Computed values

Compound	Symmetry	Theory	Result
monoclinic Ba₆SbB₃S₁₂	P2₁/c	HSE06	calculated lowest direct bandgap 3.42 eV
monoclinic CaBi₄O₉	P2/c	HSE06	calculated lowest direct bandgap 2.37 eV; calculated band gap in the presence of spin-orbit coupling 2.13 eV; calculated direct band gap with SOC 2.34 eV
GaRhCl6	C2	r2SCAN+rVV10	calculated lowest direct bandgap 2.22 eV
orthorhombic Ra₂La₂O₅	Cmce	HSE06	calculated lowest direct bandgap 4.65 eV; calculated band gap in the presence of spin-orbit coupling 4.40 eV; density 8.27 g/cm3; ΔE vs. competing phases 69 meV/atom